Mn$_3$Co$_4$Si (space group R$\bar{3}$m) was studied in r²SCAN, from the optical spectrum, where its plasma frequency ω$_p$ of the free electrons equals 2.84 eV.